Simulation summary

| formula | symmetry | method | result |
|---|---|---|---|
| RbTlSe | P3m1, trigonal | r2SCAN + spin-orbit coupling | valence spin splitting 130 meV; conduction spin splitting 66 meV; conduction spin splitting coefficient α 0.88 eV Å |
| CsKGeSe₂S | C2/m, monoclinic | r2SCAN + spin-orbit coupling | valence spin splitting 0.00 meV; valence spin splitting coefficient α 0.00 eV Å; conduction spin splitting 0.00 meV; conduction spin splitting coefficient α 0.00 eV Å |
| Ba₂SrThSe₇ | Imm2, orthorhombic | r2SCAN + spin-orbit coupling | valence spin splitting 72 meV; conduction spin splitting 0.00 meV; conduction spin splitting coefficient α 0.08 eV Å |
| Rb2PtHgH6 | P-3m1 | r2SCAN + spin-orbit coupling | valence spin splitting 0.00 meV; valence spin splitting coefficient α 0.00 eV Å; conduction spin splitting 0.00 meV; conduction spin splitting coefficient α 0.00 eV Å |
| Ba₈CaB₆N₁₂ | Pm3̄m, cubic | r2SCAN + spin-orbit coupling | valence spin splitting 0.00 meV; valence spin splitting coefficient α 0.00 eV Å; conduction spin splitting 0.00 meV; conduction spin splitting coefficient α 0.00 eV Å |
| C₂₈H₃₄N₈O₈S₂ | P1̄, triclinic | r2SCAN + spin-orbit coupling | valence spin splitting 0.00 meV; valence spin splitting coefficient α 0.00 eV Å; conduction spin splitting 0.00 meV; conduction spin splitting coefficient α 0.00 eV Å |
| RaAu₂O₄ | I4₁/a, tetragonal | r2SCAN + spin-orbit coupling | valence spin splitting 0.00 meV; valence spin splitting coefficient α 0.00 eV Å; conduction spin splitting 0.00 meV; conduction spin splitting coefficient α 0.00 eV Å |
| BaSrCdSbP | Cmc2₁, orthorhombic | r2SCAN + spin-orbit coupling | valence spin splitting 0.00 meV; valence spin splitting coefficient α 0.21 eV Å; conduction spin splitting 0.00 meV; conduction spin splitting coefficient α 0.18 eV Å |
| Zn₂(OH)₃Cl | Pnma, orthorhombic | r2SCAN + spin-orbit coupling | valence spin splitting 0.00 meV; valence spin splitting coefficient α 0.00 eV Å; conduction spin splitting 0.00 meV; conduction spin splitting coefficient α 0.00 eV Å |
| BaGeSe₃ | C2/m, monoclinic | r2SCAN + spin-orbit coupling | valence spin splitting 0.00 meV; valence spin splitting coefficient α 0.00 eV Å; conduction spin splitting 0.00 meV; conduction spin splitting coefficient α 0.00 eV Å |
| Na2Pd3O7 | P-1 | r2SCAN + spin-orbit coupling | valence spin splitting 0.00 meV; valence spin splitting coefficient α 0.00 eV Å; conduction spin splitting 0.00 meV; conduction spin splitting coefficient α 0.00 eV Å |
| C8H10CuNS | R3 | r2SCAN + spin-orbit coupling | valence spin splitting 45 meV; valence spin splitting coefficient α 0.20 eV Å; conduction spin splitting 0.00 meV |
| CsTlRuBr₆ | P312, trigonal | r2SCAN + spin-orbit coupling | valence spin splitting 90 meV; valence spin splitting coefficient α 0.33 eV Å; conduction spin splitting 31 meV; conduction spin splitting coefficient α 0.19 eV Å |
| Rb₂K₂ZnBi₂ | R3̄m, rhombohedral | r2SCAN + spin-orbit coupling | valence spin splitting 0.00 meV; valence spin splitting coefficient α 0.00 eV Å; conduction spin splitting 0.00 meV; conduction spin splitting coefficient α 0.00 eV Å |
| La(SO4)Br | C2/m | r2SCAN + spin-orbit coupling | valence spin splitting 0.00 meV; valence spin splitting coefficient α 0.00 eV Å; conduction spin splitting 0.00 meV; conduction spin splitting coefficient α 0.00 eV Å |
| Cs₄Ge(P₂S₆)₂ | C2/c, monoclinic | r2SCAN + spin-orbit coupling | valence spin splitting 0.00 meV; valence spin splitting coefficient α 0.00 eV Å; conduction spin splitting 0.00 meV; conduction spin splitting coefficient α 0.00 eV Å |